{"compound": "hexagonal SrPdTe", "space_group": "P6̄m2, hexagonal", "method": "r2SCAN+rVV10", "density of states at the Fermi level with spin-orbit coupling [per eV per atom]": 0.11}
{"compound": "hexagonal YAuZn", "space_group": "P6̄2m, hexagonal", "method": "DFT-r2SCAN", "density of states at the Fermi level with spin-orbit coupling [per eV per atom]": 0.57}
{"compound": "tetragonal Sr₂Ag₄SbAs₃", "space_group": "P4̄m2, tetragonal", "method": "DFT-r2SCAN", "density of states at the Fermi level with spin-orbit coupling [per eV per atom]": 0.25}
{"compound": "tetragonal La₃Pd₁₂Sn", "space_group": "P4/mmm, tetragonal", "method": "DFT-r2SCAN", "density of states at the Fermi level with spin-orbit coupling [per eV per atom]": 0.23}